Calculated properties

formula; space group; theory; result
HfSnS3; R-3, no. 148; r2SCAN; unit cell volume (hexagonal axes, Z = 6) 769.8 Å³
Cd4OS3; I-42m, no. 121; r²SCAN+rVV10; "unit cell volume 358.6 Å³; number of atoms in the cell 16"
Zr2IrNi3Si4; P-4m2, no. 115; r2SCAN; "unit cell volume 139.6 Å³; number of atoms in the cell 10"
AgCoPd2As2; P-4m2, no. 115; r2SCAN; "unit cell volume (Z = 1) 94.26 Å³; volume per atom 15.71 Å³"
NaSb; P2_1/c, no. 14; optB86b-vdW; "unit cell volume 471.4 Å³; number of formula units Z 8"
Al2CO; Pmc2_1, no. 26; HSE06+D3; "unit cell volume 86.16 Å³; number of atoms in the cell 8"
Cu2HgBeO5; P1; r²SCAN+rVV10; unit cell volume (Z = 8) 738.0 Å³
ZrNb7Ni; Imm2, no. 44; PBEsol; "unit cell volume (Z = 2) 309.6 Å³; volume per atom 17.20 Å³"